Q: What does r2SCAN give for NbPd2Pt (No. 139)?
A: The net magnetic moment is 0.00 μB/formula unit.